Simulation summary

| Crystal | Symmetry | Method | Result |
|---|---|---|---|
| PbZrO₃ | Pbam | DFT-PBEsol | unit cell volume (40 atoms) 565.5 Å³; volume per atom 14.14 Å³ |
| SnTe₃ | P4/mmm | DFT-PBEsol | cell volume (4 atoms) 124.6 Å³ |
| TiW₂ | I4/mmm | MACE-MPA-0 (machine-learned potential) | unit-cell volume (6 atoms) 96.91 Å³ |
| Ir₂O₂F₃ | C2/c | DFT-r2SCAN | unit-cell volume 317.0 Å³; number of formula units Z 4 |
| Mg₆Ag₅Bi | Immm | DFT-r2SCAN | conventional cell volume (Z = 2) 465.1 Å³ |
| ScRu₃B₂ | P6/mmm | PET-OMat-S (machine-learned potential) | unit cell volume (6 atoms) 76.41 Å³ |
| InB₂N₃ | P6₃/m | r2SCAN+rVV10 | volume of the unit cell (12 atoms) 131.5 Å³ |
| Nb4Te3 | R-3m | PET-OMat-S (machine-learned potential) | cell volume (hexagonal axes) 446.0 Å³; number of formula units Z 3 |